Computed values

crystal & method & remark & computed forbidden gap width of the dielectric [eV] \\
\hline
InAlAs2/a-Sc0.8Ga0.2O1.5 interface & dielectric-dependent PBE0 & a learned potential made the glass; this method failed its lab check & 5.778 \\
amorphous Si0.9Ca0.1O1.9 on GaN & dielectric-dependent PBE0 & a learned potential made the glass & 8.66 \\
GaN/a-Sc0.8Hf0.2O1.6 interface & dielectric-dependent PBE0 & a learned potential made the glass & 5.975 \\